{"compound": "Ni2W(CN)8", "space_group": "I4/mcm", "method": "r²SCAN+SOC", "remark": "The undoped crystal's own electrons and holes change the coefficient by 10 μV/K or more up to 10¹⁸ per cm³ at 900 K, and the second set's often at heavier doping and lower temperature too. Those values hang on the gap, and on giving electrons and holes the same relaxation time. r2SCAN usually makes a gap too narrow", "intrinsic a-axis conductivity per unit relaxation time (σa/τ) at T = 600 K [×10¹⁸ per Ω m s]": 3.8e-05, "intrinsic a-axis conductivity per unit relaxation time (σa/τ) at T = 900 K [×10¹⁸ per Ω m s]": 0.0023, "ratio of c-axis electrical conductivity to relaxation time at 600 K without doping [×10¹⁸ per Ω m s]": 7.3e-05}
{"compound": "AuAsTeO6", "space_group": "P-31c", "method": "r²SCAN+SOC", "remark": "The undoped crystal's own electrons and holes change the coefficient by 10 μV/K or more up to 10²¹ per cm³ at 300 K, up to 10²¹ at 600 K and up to 10²¹ at 900 K, and the second set's often at heavier doping and lower temperature too. Those values, of which some even have their sign reversed, hang on the overlap, and on giving electrons and holes the same relaxation time. r2SCAN can close a real gap", "300 K conductivity-to-relaxation-time ratio (undoped) [×10¹⁸ per Ω m s]": 26, "600 K conductivity-to-relaxation-time ratio (undoped) [×10¹⁸ per Ω m s]": 31, "900 K conductivity-to-relaxation-time ratio (undoped) [×10¹⁸ per Ω m s]": 36}
{"compound": "AgSbS", "space_group": "Pnma", "method": "r²SCAN+SOC", "remark": "The undoped crystal's own electrons and holes change the coefficient by 10 μV/K or more up to 10¹⁸ per cm³ at 300 K, up to 10¹⁹ at 600 K and up to 10²⁰ at 900 K, and the second set's often at heavier doping and lower temperature too. Those values, of which some even have their sign reversed, hang on the gap, and on giving electrons and holes the same relaxation time. r2SCAN usually makes a gap too narrow", "intrinsic a-axis conductivity per unit relaxation time (σa/τ) at room temperature [×10¹⁸ per Ω m s]": 0.0045, "intrinsic a-axis conductivity per unit relaxation time (σa/τ) at T = 600 K [×10¹⁸ per Ω m s]": 0.19, "intrinsic a-axis conductivity per unit relaxation time (σa/τ) at T = 900 K [×10¹⁸ per Ω m s]": 0.96, "intrinsic electrical conductivity in the b direction divided by the relaxation time at room temperature [×10¹⁸ per Ω m s]": 0.032, "intrinsic electrical conductivity in the b direction divided by the relaxation time at 600 K [×10¹⁸ per Ω m s]": 0.93, "intrinsic electrical conductivity in the b direction divided by the relaxation time at 900 K [×10¹⁸ per Ω m s]": 3.6}
{"compound": "Sr3GeN3", "space_group": "R-3", "method": "HSE06+SOC", "intrinsic a-axis conductivity per unit relaxation time (σa/τ) at T = 600 K [×10¹⁸ per Ω m s]": 0.0027, "intrinsic a-axis conductivity per unit relaxation time (σa/τ) at T = 900 K [×10¹⁸ per Ω m s]": 0.062, "ratio of c-axis electrical conductivity to relaxation time at 600 K without doping [×10¹⁸ per Ω m s]": 0.0039, "ratio of c-axis electrical conductivity to relaxation time at 900 K without doping [×10¹⁸ per Ω m s]": 0.085}
{"compound": "C8HCsN4O2", "space_group": "P-1", "method": "r²SCAN+SOC", "900 K conductivity-to-relaxation-time ratio (undoped) [×10¹⁸ per Ω m s]": 0.00016}
{"compound": "ZrAs2", "space_group": "Pnma", "method": "r²SCAN+SOC", "remark": "The undoped crystal's own electrons and holes change the coefficient by 10 μV/K or more up to 10²⁰ per cm³ at 300 K, up to 10²¹ at 600 K and up to 10²¹ at 900 K, and the second set's often at heavier doping and lower temperature too. Those values, of which some even have their sign reversed, hang on the overlap, and on giving electrons and holes the same relaxation time. r2SCAN can close a real gap. HSE06 gives these bands no gap", "300 K conductivity-to-relaxation-time ratio (undoped) [×10¹⁸ per Ω m s]": 64, "600 K conductivity-to-relaxation-time ratio (undoped) [×10¹⁸ per Ω m s]": 67, "900 K conductivity-to-relaxation-time ratio (undoped) [×10¹⁸ per Ω m s]": 73}
{"compound": "Ca2GaGeP", "space_group": "P21/m", "method": "HSE06+SOC", "undoped electrical conductivity normalised by relaxation time τ (third principal axis, 300 K) [×10¹⁸ per Ω m s]": 0.0014, "undoped electrical conductivity normalised by relaxation time τ (third principal axis, 600 K) [×10¹⁸ per Ω m s]": 0.096, "undoped electrical conductivity normalised by relaxation time τ (third principal axis, 900 K) [×10¹⁸ per Ω m s]": 0.46}
{"compound": "La3Ge3Cl2", "space_group": "C2/m", "method": "r²SCAN+SOC", "remark": "The undoped crystal's own electrons and holes change the coefficient by 10 μV/K or more up to 10²¹ per cm³ at 300 K, up to 10²¹ at 600 K and up to 10²¹ at 900 K, and the second set's often at heavier doping and lower temperature too. Those values, of which some even have their sign reversed, hang on the overlap, and on giving electrons and holes the same relaxation time. r2SCAN can close a real gap. HSE06 gives these bands no gap", "intrinsic σ/τ along the most conductive axis at room temperature [×10¹⁸ per Ω m s]": 160, "intrinsic σ/τ along the most conductive axis at 600 K [×10¹⁸ per Ω m s]": 160, "intrinsic σ/τ along the most conductive axis at 900 K [×10¹⁸ per Ω m s]": 160, "undoped electrical conductivity over relaxation time along the second principal axis at room temperature [×10¹⁸ per Ω m s]": 37, "undoped electrical conductivity over relaxation time along the second principal axis at 600 K [×10¹⁸ per Ω m s]": 37, "undoped electrical conductivity over relaxation time along the second principal axis at 900 K [×10¹⁸ per Ω m s]": 37}
{"compound": "Ge3Te2Se", "space_group": "Pmmn", "method": "r²SCAN+SOC", "remark": "The undoped crystal's own electrons and holes change the coefficient by 10 μV/K or more up to 10¹⁹ per cm³ at 600 K and up to 10²⁰ at 900 K, and the second set's often at heavier doping and lower temperature too. Those values hang on the gap, and on giving electrons and holes the same relaxation time. r2SCAN usually makes a gap too narrow. HSE06 gives these bands a gap of 0.44 eV", "intrinsic a-axis conductivity per unit relaxation time (σa/τ) at room temperature [×10¹⁸ per Ω m s]": 0.061, "intrinsic a-axis conductivity per unit relaxation time (σa/τ) at T = 600 K [×10¹⁸ per Ω m s]": 2.0, "intrinsic a-axis conductivity per unit relaxation time (σa/τ) at T = 900 K [×10¹⁸ per Ω m s]": 8.2, "intrinsic electrical conductivity in the b direction divided by the relaxation time at 600 K [×10¹⁸ per Ω m s]": 1.1, "intrinsic electrical conductivity in the b direction divided by the relaxation time at 900 K [×10¹⁸ per Ω m s]": 5.6}
{"compound": "Rb2PdC2", "space_group": "P-3m1", "method": "r²SCAN+SOC", "intrinsic a-axis conductivity per unit relaxation time (σa/τ) at T = 900 K [×10¹⁸ per Ω m s]": 0.00035, "ratio of c-axis electrical conductivity to relaxation time at 900 K without doping [×10¹⁸ per Ω m s]": 0.0028}
{"compound": "SnSiSe4", "space_group": "P-42c", "method": "HSE06+SOC", "900 K conductivity-to-relaxation-time ratio (undoped) [×10¹⁸ per Ω m s]": 0.0064}
{"compound": "BaZnBi2", "space_group": "I4/mmm", "method": "r²SCAN+SOC", "remark": "The undoped crystal's own electrons and holes change the coefficient by 10 μV/K or more up to 10²⁰ per cm³ at 300 K, up to 10²¹ at 600 K and up to 10²¹ at 900 K, and the second set's often at heavier doping and lower temperature too. Those values, of which some even have their sign reversed, hang on the overlap, and on giving electrons and holes the same relaxation time. r2SCAN can close a real gap. HSE06 gives these bands no gap", "intrinsic a-axis conductivity per unit relaxation time (σa/τ) at room temperature [×10¹⁸ per Ω m s]": 93, "intrinsic a-axis conductivity per unit relaxation time (σa/τ) at T = 600 K [×10¹⁸ per Ω m s]": 130, "intrinsic a-axis conductivity per unit relaxation time (σa/τ) at T = 900 K [×10¹⁸ per Ω m s]": 170, "ratio of c-axis electrical conductivity to relaxation time at room temperature without doping [×10¹⁸ per Ω m s]": 7.0, "ratio of c-axis electrical conductivity to relaxation time at 600 K without doping [×10¹⁸ per Ω m s]": 7.8, "ratio of c-axis electrical conductivity to relaxation time at 900 K without doping [×10¹⁸ per Ω m s]": 8.2}
{"compound": "WSeS", "space_group": "P-3m1", "method": "HSE06+SOC", "intrinsic a-axis conductivity per unit relaxation time (σa/τ) at T = 600 K [×10¹⁸ per Ω m s]": 0.0012, "intrinsic a-axis conductivity per unit relaxation time (σa/τ) at T = 900 K [×10¹⁸ per Ω m s]": 0.039}
{"compound": "HgC12N6H8Br2", "space_group": "P-1", "method": "r²SCAN+SOC", "remark": "The undoped crystal's own electrons and holes change the coefficient by 10 μV/K or more up to 10¹⁸ per cm³ at 900 K, and the second set's often at heavier doping and lower temperature too. Those values hang on the gap, and on giving electrons and holes the same relaxation time. r2SCAN usually makes a gap too narrow. HSE06 gives these bands a gap of 2.51 eV", "900 K conductivity-to-relaxation-time ratio (undoped) [×10¹⁸ per Ω m s]": 0.0024}
{"compound": "CaSn2O3", "space_group": "Pnma", "method": "r²SCAN+SOC", "900 K conductivity-to-relaxation-time ratio (undoped) [×10¹⁸ per Ω m s]": 0.00022}
{"compound": "verbeekite (PdSe2)", "method": "HSE06+SOC", "intrinsic σ/τ along the most conductive axis at 600 K [×10¹⁸ per Ω m s]": 0.056, "intrinsic σ/τ along the most conductive axis at 900 K [×10¹⁸ per Ω m s]": 0.93, "undoped electrical conductivity over relaxation time along the second principal axis at 600 K [×10¹⁸ per Ω m s]": 0.031, "undoped electrical conductivity over relaxation time along the second principal axis at 900 K [×10¹⁸ per Ω m s]": 0.52, "undoped electrical conductivity normalised by relaxation time τ (third principal axis, 600 K) [×10¹⁸ per Ω m s]": 0.011, "undoped electrical conductivity normalised by relaxation time τ (third principal axis, 900 K) [×10¹⁸ per Ω m s]": 0.22}